First-principles data

According to r²SCAN, Zn4SeS3 (Amm2) has a total magnetic moment of 0.00 μB/formula unit.
At the PBE+U level, Sr₃Mo₂CoO₉ (Cmcm) shows a magnetic moment of 0.00 μB/formula unit.
According to PBEsol, Co2Si (I4/mmm) (remark: another spin order may be lower) has a total magnetic moment of 1.43 μB/formula unit.
According to r2SCAN+rVV10, Y₂Th₄SnSe₁₂ (C2/m) has a total spin moment per formula unit of 0.00 μB.